First-principles data

Zn₃BeSe₄ (P4̄3m) was studied in r2SCAN, where its energy offset between the first and second valence bands equals 0.00 eV.